intermetallic Co2NiCu in I-4m2, tetragonal, point defect v_Co^{×} (site 1 of 2), 32-atom simulation cell by PBEsol+DMFT => largest lasting moment of a d shell in the paramagnet 1.349 μB, largest instantaneous moment of a d shell 1.762 μB
periclase (magnesia), N_O-H_i pair by DFT-HSE06 => binding energy (positive if they attract) (N_O(0) + H_i(+1) → N_O–H_i(+1)) 0.88 eV, binding energy (positive if they attract) (N_O(-1) + H_i(+1) → N_O–H_i(0)) 2.55 eV, binding energy (positive if they attract) (N_O(-1) + H_i(-1) → N_O–H_i(-2)) -0.33 eV
Cd4SSe3 in P3m1, Ag substituting for Cd (site 3 of 8), 1 in 24 by DFT-PBEsol (remark: doubtful: the moment doesn't fit the electron count, so bands are partly filled on this k-mesh) => net spin moment of the cell 0.525 μB, largest spin moment on one atom 0.072 μB
Sr4GeI4 in C2/m, monoclinic by r2SCAN+rVV10 => calculated least direct gap with spin-orbit coupling 0.70 eV
barium fluorogermanate (BaGeF6) in Fm-3m, cubic by PET-MAD-S 1.6 (machine-learned potential) => lowest optical phonon at the zone centre (negative if imaginary) -33.85 cm⁻¹
intermetallic Mg4IrPt3 in P4/mmm, tetragonal by DFT-r2SCAN => bulk modulus 142 GPa
intermetallic Ru3PtNi2 in P3m1, trigonal by DFT-r2SCAN => bulk modulus 265 GPa
amorphous Ge16Te50S34 by r2SCAN+rVV10 (remark: a learned potential made the glass; the alloy has partly unmixed; its conductivities tend to be high) => Cahill-Pohl minimum thermal conductivity at 300 K 0.26 W/(m K), Cahill-Pohl minimum thermal conductivity at high temperature 0.27 W/(m K), longitudinal speed of sound 2.28 km/s, transverse speed of sound 1.27 km/s
Zn2SnSiN4 in Pmn21 by r2SCAN with spin–orbit coupling => undoped Seebeck coefficient (a, 900 K) -344 μV/K, undoped Seebeck coefficient (b, 900 K) -856 μV/K, undoped Seebeck coefficient (c, 900 K) -800 μV/K
K2Gd2Sb2Se9 in C2/m, monoclinic by r2SCAN+rVV10 => nearest neighbours (Se–Se) 2.40 Å, nearest neighbours (Sb–Se) 2.61 Å, nearest neighbours (Gd–Se) 2.91 Å, nearest neighbours (K–Se) 3.28 Å
Zr5Sb3P in P63/mcm, hexagonal, (10-12)-oriented surface by DFT-r2SCAN => work function 3.60 eV
w-aluminium nitride, Ca_Al-Sc_Al pair by DFT-r2SCAN => transition level above valence band (+1/0) 0.03 eV, transition level above valence band (0/-1) 0.57 eV
intermetallic BaAgSn3 in I4mm, tetragonal by DFT-HSE06 => lowest optical phonon at the zone centre (negative if imaginary) 53.67 cm⁻¹
potassium sodium lanthanum chloride KNa2LaCl6 in R3, rhombohedral, point defect v_Cl^{×} (site 2 of 2), 30-atom simulation cell by BLYP => net spin moment of the cell 0.963 μB, largest spin moment on one atom 0.245 μB
intermetallic Sc5NiPt4 in P4/mmm, tetragonal by DFT-r2SCAN => calculated band gap 0.00 eV
Cs2RbScBi2 in Ibam by r2SCAN+rVV10 => calculated band gap 0.91 eV
titanium vanadium oxide TiV2O4 in Fd-3m, cubic, gap: HSE06, wavelength: 589, thickness: 30 by r2SCAN+U with independent particles and HSE06's gap, at long wavelengths => long-wave refractive index by independent particles 2.48, long-wave birefringence by independent particles 0.011
Zr3Mn2Ga6 in Pmmn, (010) surface by DFT-r2SCAN => surface energy 1.60 J/m2
Ti2Ni3 in Cmcm by DFT-HSE06 => density of states within about 0.4 eV of the Fermi level 0.455 states/eV per atom
intermetallic V2NiGa in Immm, orthorhombic by DFT-r2SCAN (remark: The state that began with all its spins parallel has lost its moments, and lies 40 meV per spin above this order in r2SCAN, which is far less than parallel spins do in the model. So its spins don't follow the model, and none of these values can be relied on) => Neel temperature 533 K, mean field temperature 827 K, Curie Weiss temperature -845 K, magnon bandwidth 401 meV, fastest magnon speed 100 km/s
intermetallic CeCoIn5 in P4/mmm, tetragonal by AM05 => elastic constant C33 142 GPa, elastic constant C44 43.6 GPa, elastic constant C66 51.5 GPa
SrRu2Al10 in Cmcm by DFT-r2SCAN (remark: metallic, and in good metals electrons carry most of the heat) => bulk over shear modulus 1.55, longitudinal sound speed 6.94 km/s, transverse sound speed 4.09 km/s, mean sound speed 4.53 km/s, Debye temperature 529 K, minimum lattice thermal conductivity 1.3 W/(m K)
intermetallic La2Ga2Sn in P4/mbm, tetragonal by DFT-r2SCAN => field gradient Vzz (La) -8.90 ×10²¹ V/m², field gradient's asymmetry (La) 0.97, quadrupole coupling size (La) 44.3 MHz, highest NQR line (La) 8.53 MHz, field gradient Vzz (Ga) -8.97 ×10²¹ V/m², field gradient's asymmetry (Ga) 0.68
BePb3Sn2Te6 in C2/m by DFT-r2SCAN => hole mass (harmonic mean over directions) 0.227 m_e
silver zinc tin telluride Ag2ZnSnTe4 in I-4, tetragonal by r2SCAN+rVV10 => shear modulus 15.3 GPa, Young's modulus 41.4 GPa, Poisson ratio 0.35, density 5.98 g/cm³, hydrostatic bulk modulus 46.6 GPa, universal anisotropy index 0.92
β-Al0.75In0.25GaO3/β-AlGaO3 on β-AlGaO3(−201) by a dielectric-dependent hybrid with spin–orbit coupling => electron barrier from the first layer into the second 0.382 eV, calculated first layer's gap 5.637 eV, calculated second layer's gap 6.335 eV
Ce3AgGeS7 in P63 by DFT-r2SCAN => nearest neighbours (Ge–S) 2.19 Å, nearest neighbours (Ag–S) 2.44 Å, nearest neighbours (Ce–S) 2.90 Å
hexagonal palladium silicide (0001)/gallium selenide (0001) [P63/mmc] junction by r2SCAN+rVV10 (remark: this method failed a lab check: work of separation) => work of separation 0.83 J/m²
La5B2N6 in C2/m by DFT-r2SCAN => unscreened plasma energy of free electrons 1.91 eV, least unscreened plasma energy over polarisations 1.11 eV, lowest plasmon 0.85 eV, interband onset 0.97 eV, width of clear window above plasmon 0.11 eV, sunlight absorbed by an opaque piece 74 %
ordered Zr0.5Ti0.5O2 in P1, triclinic, hole carriers by r2SCAN with spin–orbit coupling => Seebeck coefficient at 300 K (doping 1e+18 per cm³) 645 μV/K, Seebeck coefficient at 300 K (doping 1e+19 per cm³) 447 μV/K, Seebeck coefficient at 300 K (doping 1e+20 per cm³) 252 μV/K, Seebeck coefficient at 300 K (doping 1e+21 per cm³) 86 μV/K
cubic silicon (110)/cubic germanium (110) junction, coincidence cell 3 by r2SCAN+rVV10 => work of separation 3.00 J/m², shortest distance across 2.41 Å, interface dipole 0.0995 eV
lanthanum oxyiodide/tin monosulfide bilayer by r2SCAN+rVV10 => binding energy 12.7 meV/Å², spacing 3.64 Å, interface dipole -0.139 eV